orthorhombic NiCo5 (space group Cmmm) was studied in r2SCAN + spin-orbit coupling, where its hardness parameter κ equals 0.29 and its spin magnetisation equals 1.81 T.

monoclinic Co2Fe5 (space group C2/m) was studied in r2SCAN + spin-orbit coupling, where its hardness parameter κ equals 0.15 and its spin magnetisation equals 2.49 T.

orthorhombic Pd5Ir (space group Cmmm) was studied in r2SCAN + spin-orbit coupling, where its hardness parameter κ equals 6.38, its upper limit of the energy product equals 12 kJ/m³ and its spin magnetisation equals 0.24 T.